DFT results

When Bi(HSeO3)(SeO3) [Cmc21] is calculated with r²SCAN+rVV10, the quadrupole coupling size (H) is 0.283 MHz and the highest NQR line (H) is 0.221 MHz.